| crystal | symmetry | method | result |
|---|---|---|---|
| BiI4Li | #74 | DFT (PBE) | cell volume 980.2 Å³; number of formula units Z 4; volume per atom 40.84 Å³ |
| FeB-type titanium monosilicide | - | DFT (PBE) | conventional cell volume (8 atoms) 119.8 Å³ |
| As2K5N9O4 | #8 | DFT-LDA | unit cell volume 650.0 Å³; number of atoms in the cell 40; volume per atom 16.25 Å³ |
| gallium orthovanadate | #65 | DFT-LDA | volume of the unit cell 115.4 Å³; number of atoms in the cell 12 |
| Hf2N6NbZr3 | #156 | DFT (PBEsol) | unit cell volume 137.3 Å³; number of formula units Z 1 |
| TaTi2 | #191 | DFT (r2SCAN) | cell volume V 52.98 Å³; number of formula units Z 1 |
| GeSi3TiZr | #21 | DFT (PBEsol) | unit cell volume 370.9 Å³; number of atoms in the cell 24 |
| manganous ferrite | #156 | r2SCAN+U+rVV10 | volume of the unit cell (7 atoms) 81.41 Å³ |
| Ge3TiO8 | C2/m | MACE-MPA-0+D3(BJ) (machine-learned potential) | unit cell volume 234.3 Å³; number of formula units Z 2 |
| In5Zn | #155 | optB88-vdW | cell volume (hexagonal axes, 18 atoms) 477.0 Å³ |
| Ca2HgSn | #139 | BLYP | cell volume 237.6 Å³; number of atoms in the cell 8 |
| Cu6TiY | #25 | DFT (r2SCAN) | cell volume (8 atoms) 114.8 Å³ |
| MoSe6W | #99 | DFT (PBEsol) | cell volume V 263.8 Å³; number of formula units Z 1 |
| RuAl5 | P-62m | MS1 | unit cell volume (6 atoms) 88.82 Å³; volume per atom 14.80 Å³ |
| NiTe | R-3m | DFT-LDA | unit cell volume (hexagonal axes, 12 atoms) 227.2 Å³ |
| BrInO3Sr2 | #129 | r2SCAN+rVV10 | unit cell volume (14 atoms) 252.8 Å³; volume per atom 18.06 Å³ |
| BCoHO3 | #9 | DFT (r2SCAN) | volume of the unit cell (Z = 4) 209.0 Å³; volume per atom 8.710 Å³ |
| vacancy-ordered double perovskite rubidium hexabromotellurate(IV) | - | DFT (PBEsol) | conventional cell volume (Z = 4) 1218 Å³ |
| PSe2Zr2 | #12 | optPBE-vdW | unit cell volume (10 atoms) 231.2 Å³ |
| BrCl3K4 | #221 | PET-OMAD-S (machine-learned potential) | unit cell volume 253.5 Å³; number of formula units Z 1 |
| ordered Sn0.25Si0.25Ge0.5 | #8 | RPBE | unit-cell volume 430.5 Å³; number of atoms in the cell 16 |
| Ti4GaSn | P-6m2 | DFT (PBEsol) | unit cell volume (6 atoms) 100.2 Å³; volume per atom 16.70 Å³ |
| NaCuGe4Te5 | I-4 | DFT (r2SCAN) | unit cell volume 589.6 Å³; number of formula units Z 2 |
| IrPt3 | #123 | mBEEF | cell volume V 57.45 Å³; number of formula units Z 1 |
| Cs3F9V2 | #194 | PBE+U | unit cell volume (28 atoms) 558.9 Å³ |
| CsY2CAs | P4mm | DFT (PBE) | volume of the conventional unit cell 175.9 Å³; number of atoms in the cell 5 |
| ZnAl2Se4 | C2/m | DFT (r2SCAN) | cell volume V (Z = 2) 299.0 Å³; volume per atom 21.36 Å³ |
| B4Ir3Na2Pt3 | #191 | DFT (r2SCAN) | unit cell volume (12 atoms) 160.4 Å³ |
| tribarium tungstate | #225 | DFT (r2SCAN) | unit cell volume (40 atoms) 693.6 Å³ |
| CoGa5Y | #123 | PET-OMat-S (machine-learned potential) | cell volume V (Z = 1) 122.4 Å³; volume per atom 17.48 Å³ |
| Cs3Cr2Cl9 | R3m | r2SCAN+U | volume of the conventional unit cell (hexagonal axes, 42 atoms) 1238 Å³ |
| AgAu3Cd3Co | #99 | DFT (PBE) | unit cell volume (Z = 1) 145.2 Å³ |